{"formula": "Na3YbTa4O12", "sg": "Pm", "xc": "r2SCAN", "energy above the convex hull [meV per atom]": 7, "cohesive energy [eV per atom]": 6.53, "Fermi-level density of states [per eV per atom]": 0.20, "bare linear specific-heat coefficient γ_b [mJ/(mol K²)]": 9.6, "mass per unit volume [g/cc]": 8.12, "formation enthalpy with spin-orbit coupling [eV per atom]": -2.969}
{"formula": "ScZr4N5", "sg": "I4/m", "xc": "r2SCAN", "energy above the convex hull [meV per atom]": 5, "cohesive energy [eV per atom]": 7.08, "Fermi-level density of states [per eV per atom]": 0.29, "bare linear specific-heat coefficient γ_b [mJ/(mol K²)]": 6.8, "mass per unit volume [g/cc]": 6.69}
{"formula": "Mn3Ru4Al", "sg": "Pmmm", "xc": "r2SCAN", "energy above the convex hull [meV per atom]": 21, "cohesive energy [eV per atom]": 5.09, "Fermi-level density of states [per eV per atom]": 0.57, "bare linear specific-heat coefficient γ_b [mJ/(mol K²)]": 10.80, "mass per unit volume [g/cc]": 9.28}
{"formula": "CaCoGa3", "sg": "I4mm", "xc": "r2SCAN", "energy above the convex hull [meV per atom]": 132, "cohesive energy [eV per atom]": 3.37, "Fermi-level density of states [per eV per atom]": 0.59, "bare linear specific-heat coefficient γ_b [mJ/(mol K²)]": 6.95, "mass per unit volume [g/cc]": 5.67}
{"formula": "Sc6Cu5Au", "sg": "Cmmm", "xc": "r2SCAN", "energy above the convex hull [meV per atom]": 5, "cohesive energy [eV per atom]": 4.29, "Fermi-level density of states [per eV per atom]": 0.63, "bare linear specific-heat coefficient γ_b [mJ/(mol K²)]": 17.9, "mass per unit volume [g/cc]": 6.25, "formation enthalpy with spin-orbit coupling [eV per atom]": -0.379}
{"formula": "ScMg3", "sg": "P63/mmc", "xc": "r2SCAN", "energy above the convex hull [meV per atom]": 0.0, "cohesive energy [eV per atom]": 2.32, "Fermi-level density of states [per eV per atom]": 0.95, "bare linear specific-heat coefficient γ_b [mJ/(mol K²)]": 9.00, "mass per unit volume [g/cc]": 2.15}
{"formula": "VMo4Si3", "sg": "I4/mcm", "xc": "r2SCAN", "energy above the convex hull [meV per atom]": 0.0, "cohesive energy [eV per atom]": 5.63, "Fermi-level density of states [per eV per atom]": 0.54, "bare linear specific-heat coefficient γ_b [mJ/(mol K²)]": 10.08, "mass per unit volume [g/cc]": 7.76}
{"formula": "Fe2RhAl4", "sg": "P2/m", "xc": "r2SCAN", "energy above the convex hull [meV per atom]": 69, "cohesive energy [eV per atom]": 4.61, "Fermi-level density of states [per eV per atom]": 0.32, "bare linear specific-heat coefficient γ_b [mJ/(mol K²)]": 5.32, "mass per unit volume [g/cc]": 5.42}